Calculations on a cubic ZrN(100)/rhombohedral AlF$_3$(10$\bar{1}$4) junction with r2SCAN+rVV10 yield a shortest interatomic distance across the interface of 2.20 Å and an interface dipole barrier of -3.35 eV.
Calculations on a cubic Au(110)/monoclinic LiTa$_3$O$_8$(110) junction with r2SCAN+rVV10 yield a shortest interatomic distance across the interface of 2.37 Å and an interface dipole barrier of 1.21 eV.
With r2SCAN+rVV10, we obtain for a cubic Pt(110)/cubic AlAs(110) junction a shortest interatomic distance across the interface of 2.31 Å and an interface dipole barrier of 0.84 eV.
With r2SCAN+rVV10, we obtain for a hexagonal Ru(10$\bar{1}$0)/cubic BaF$_2$(110) junction a shortest interatomic distance across the interface of 2.29 Å and an interface dipole barrier of 2.82 eV.
Calculations on a cubic Rh(110)/monoclinic SrGeO$_3$(10$\bar{1}$) junction with r2SCAN+rVV10 yield a shortest interatomic distance across the interface of 2.12 Å and an interface dipole barrier of 0.45 eV.
Calculations on an orthorhombic NbB(111)/cubic Th$_3$P$_4$(110) junction with r2SCAN+rVV10 yield a shortest interatomic distance across the interface of 1.97 Å and an interface dipole barrier of 0.05 eV.
With r2SCAN+rVV10, we obtain for I4/mmm Pt2Si(112) on Pnma Ca3AsN(100) a shortest interatomic distance across the interface of 2.00 Å and an interface dipole barrier of 3.32 eV.
With r2SCAN+rVV10, we obtain for a cubic VH$_2$(110)/orthorhombic Pb$_2$OClF(001) junction a shortest interatomic distance across the interface of 1.97 Å and an interface dipole barrier of -0.31 eV.
With r2SCAN+rVV10, we obtain for a cubic Au(111)/cubic PbF$_2$(111) junction, fit 3 a shortest interatomic distance across the interface of 2.66 Å and an interface dipole barrier of 0.274 eV.
Calculations on a rhombohedral PtCoO$_2$(0001)/hexagonal BN(0001) junction with r2SCAN+rVV10 yield a shortest interatomic distance across the interface of 2.08 Å and an interface dipole barrier of 1.72 eV.
Calculations on a cubic LiGa(110)/monoclinic Al$_2$O$_3$(100) junction with r2SCAN+rVV10 yield a shortest interatomic distance across the interface of 1.96 Å and an interface dipole barrier of 0.828 eV.
Calculations on I41/amd YSi2(001) on R3m MoS2(0001) with r2SCAN+rVV10 yield a shortest interatomic distance across the interface of 2.88 Å and an interface dipole barrier of -0.13 eV.
With r2SCAN+rVV10, we obtain for P42/mnm RuO2(101) on P42/mnm FeF2(101) a shortest interatomic distance across the interface of 1.86 Å and an interface dipole barrier of 0.97 eV.
With r2SCAN+rVV10, we obtain for a SiO$_2$(100) (P4$_1$2$_1$2)/cubic SiGe(110) junction a shortest interatomic distance across the interface of 1.67 Å.
With r2SCAN+rVV10, we obtain for P42/mnm IrO2(101) on P63/mmc SrAgP(10-12) a shortest interatomic distance across the interface of 2.21 Å and an interface dipole barrier of 1.86 eV.
With r2SCAN+rVV10, we obtain for a tetragonal ZnSnAs$_2$(100)/cubic AlP(100) junction a shortest interatomic distance across the interface of 2.33 Å and an interface dipole barrier of -1.01 eV.